DFT results

formula; space group; method; result
Sr2SiH8; C2/m; MACE-MPA-0 (machine-learned potential); "unit cell volume 291.7 Å³; number of atoms in the cell 22"
Ag12Sn2BiP; I4/mmm; MACE-MPA-0 (machine-learned potential); "volume of the conventional unit cell 620.7 Å³; number of formula units Z 2"
PbCaSeO₆; P312; HISS+SOC; unit cell volume (9 atoms) 115.8 Å³
CdCaPH; P6₃mc; r2SCAN; "volume of the conventional unit cell 152.1 Å³; number of atoms in the cell 8; volume per atom 19.02 Å³"
PbCd₂MgSSe₃; Pm; PET-OMAD-S (machine-learned potential); conventional cell volume (Z = 1) 224.3 Å³
WMo2Te2O15; P1; r2SCAN; "unit cell volume 491.2 Å³; number of formula units Z 2"
CaAgAs; F-43m; PBEsol; "volume of the unit cell (Z = 4) 270.1 Å³; volume per atom 22.51 Å³"
perovskite caesium calcium chloride; -; PBEsol+D3(BJ); "volume of the unit cell 147.2 Å³; number of formula units Z 1"
Ba2S3; I41md; vdW-DF-cx; "unit cell volume 561.9 Å³; number of formula units Z 4"
Mg3Hf4Zr2; P-1; AM05; "volume of the conventional unit cell 200.2 Å³; number of formula units Z 1; volume per atom 22.24 Å³"
Pd₃As₂Se₈; P-3m1; r2SCAN+rVV10; unit-cell volume (13 atoms) 344.8 Å³
Ga₃FeCa₄O₁₀; P2₁/c; r2SCAN+U; "cell volume (Z = 2) 439.9 Å³; volume per atom 12.22 Å³"
Zn₂AuHf; F-43m; r2SCAN; "unit cell volume 266.1 Å³; number of formula units Z 4; volume per atom 16.63 Å³"
Al₅CuNi₄; P4/m; LDA; "conventional cell volume 115.9 Å³; number of formula units Z 1"
hcp cobalt metal; -; r2SCAN+rVV10; "unit cell volume 20.96 Å³; number of atoms in the cell 2"
ClF₁₀B; P4/n; r2SCAN; unit-cell volume (Z = 2) 297.8 Å³